formula & symmetry & method & result \\
\hline
MnCd3O4 & Pmmm & DFT-r2SCAN & unit-cell volume 100.1 Å³; number of atoms in the cell 8 \\
Be2 S1 Se4 Zn3 & I4̄m2, #119 & DFT-PBEsol & unit cell volume (20 atoms) 390.3 Å³ \\
C1 N1 Zr4 & Cmmm, #65 & PET-OMAD-S (machine-learned potential) & cell volume V (12 atoms) 193.3 Å³; volume per atom 16.11 Å³ \\
Mg2Pt3Zn & P-3m1 & DFT-r2SCAN & volume of the conventional unit cell 89.52 Å³; number of atoms in the cell 6; volume per atom 14.92 Å³ \\